Computed values

HSE06 run on monoclinic Ga2O3, defect pair of O-site F and O-site C (FO–CO) (remark: C_O–F_O(+6) may not be converged; C_O–F_O(+5) may not be converged) finished: (+5/+6) level relative to the valence band maximum = 0.47 eV, (+5/+6) level's depth below the conduction band minimum = 3.71 eV
r2SCAN with HSE06 band edges run on chalcopyrite BeGeN2, N-site C (CN) finished: (0/+1) level relative to the valence band maximum = 0.55 eV, (0/+1) level's depth below the conduction band minimum = 3.91 eV, (-1/0) level relative to the valence band maximum = 1.61 eV, (-1/0) level's depth below the conduction band minimum = 2.85 eV
HSE06 run on theta-Al2O3, O-site S (SO), site 4i at 0.16 0 0.61 (remark: further charges may be stable) finished: (+2/+4) level relative to the valence band maximum = 0.71 eV, (+2/+4) level's depth below the conduction band minimum = 5.87 eV, (0/+2) level relative to the valence band maximum = 1.29 eV, (0/+2) level's depth below the conduction band minimum = 5.29 eV
HSE06 run on ZrOTe in P4/nmm, Zr self-interstitial (Zr_i) finished: (+2/+3) level relative to the valence band maximum = 0.48 eV, (+2/+3) level's depth below the conduction band minimum = 0.81 eV